| Formula | Symmetry | Method | Bulk elastic modulus [GPa] |
|---|---|---|---|
| Ta₄AlGe | #97 | r2SCAN | 204 |
| TaNbCo | Fmmm | PBEsol | 229 |
| Rh2CuGe | Fm-3m | vdW-DF3-opt2 | 218 |
| CsSbSe₂ | #14 | r2SCAN | 16 |
| SrZnSnSe₄ | #43 | r2SCAN | 34 |
| Sr₄BeSb₂Te₂ | #131 | r2SCAN+rVV10 | 38 |
| AgTlS | #187 | MACE-MPA-0 (machine-learned potential) | 38 |
| Cu₃Ir₄Sn₂ | #164 | PBEsol | 223 |
| ScPdNiGa | #216 | PBEsol | 146 |
| Fe₃CoGa | #8 | r2SCAN | 165 |
| Ni₂CuB | #63 | r2SCAN | 221 |
| PdAuSn₂ | #164 | r2SCAN | 103 |
| Li₄ZnGa₂ | #160 | r2SCAN | 44 |
| Bi₂(SeO₃)₃ | #14 | r2SCAN | 29 |
| TaNiAs | #189 | MACE-MPA-0 (machine-learned potential) | 199 |
| HfTi₂N | #65 | r2SCAN | 157 |